trigonal Ac₃Al₂CrO₉ [P3̄m1, No. 164] by r²SCAN+SOC => magnetocrystalline energy 0.0048 meV per magnetic atom
monoclinic I₄PbV [C2/m, No. 12] by r²SCAN+SOC => magnetocrystalline energy 0.024 meV per magnetic atom, spin-only magnetisation 0.15 T
Y2FeIrSi2 [P-4m2] by r²SCAN+SOC => magnetocrystalline energy 0.11 meV per magnetic atom